According to HSE, half-Heusler GeHfPt has a theoretical E_g^dir of 1.976 eV and a harmonic mean of the directional hole effective masses of 0.307 m_0. At the HSE level, hexagonal C2SiZr (space group P6_3mc) shows a theoretical E_g^dir of 1.619 eV. According to HISS, monoclinic Hf2S2Se4Ti (space group C2/m) has a theoretical E_g^dir of 1.215 eV. At the DD-PBE0 level, MgZn4SSe4 (space group R3m) (at 4.5 GPa) shows a theoretical E_g^dir of 2.921 eV. According to GW (G0W0@PBE), cubic Br6Rb2Te has a theoretical E_g^dir of 3.509 eV. According to PBEsol+D3(BJ), trigonal AlGaIn6N8 (space group P3m1) has a theoretical E_g^dir of 0.393 eV. At the DD-r²SCANH level, orthorhombic HKS (space group Pmc2_1) shows a theoretical E_g^dir of 6.229 eV. According to GGA-PBEsol, tetragonal Br2ClInMg (space group P4/mmm) has a theoretical E_g^dir of 2.579 eV.